DFT results

Calculations on RhPt8Al2 [C2/m] with PBEsol yield a unit cell volume (Z = 2) of 321.3 Å³ and a volume per atom of 14.61 Å³.

With PBE, we obtain for tetragonal WP (tungsten monophosphide) [I41md, No. 109] a volume of the unit cell of 117.5 Å³, a number of formula units Z of 4 and a volume per atom of 14.69 Å³.